Calculations on ZrTiN (Pmn21) with MACE-MPA-0 (machine-learned potential) yield a unit-cell volume (Z = 2) of 85.66 Å³.

Calculations on SnSiO4 (Cmmm) with PBEsol yield a cell volume of 119.4 Å³ and a number of formula units Z of 2.

With HSE06, we obtain for Hf7ZrSi2C4 (Cm) a volume of the unit cell of 434.7 Å³ and a number of atoms in the cell of 28.

With PET-OMat-S (machine-learned potential), we obtain for NaLaZrO4 (P4/nmm) a volume of the conventional unit cell of 214.6 Å³ and a number of formula units Z of 2.